First-principles data

Crystal, Symmetry, System, Method, Remark, Result
Mg1 Na2 O8 P2 Sr1, "C2/c, #15", -, DFT-HSE06, -, calculated bandgap 7.12 eV
HfS3(001) on an AlNbO4(001) substrate, -, -, r²SCAN+rVV10 with HSE06 band edges, -, valence band offset of the film with respect to the substrate 1.64 eV; conduction band offset of the film with respect to the substrate -1.53 eV
barium tungstate, "P2_1/c, #14", n-type carriers, r²SCAN with spin–orbit coupling, "The electrons are so heavy that they may hop rather than move in bands, which the calculation assumes", S at carrier concentration 1e+18 cm⁻³ and T = 600 K -734 μV K⁻¹; S at carrier concentration 1e+19 cm⁻³ and T = 600 K -535 μV K⁻¹; S at carrier concentration 1e+20 cm⁻³ and T = 600 K -336 μV K⁻¹; S at carrier concentration 1e+21 cm⁻³ and T = 600 K -133 μV K⁻¹
Ag4 Au10 Hf1 Zr1, "Cmmm, #65", -, vdW-DF-cx, doubtful: it includes the strain energy of another functional's geometry, ΔH_mix relative to ZrAu5Ag2 (I4/mmm) and HfAu5Ag2 (I4/mmm) -0.198 meV atom⁻¹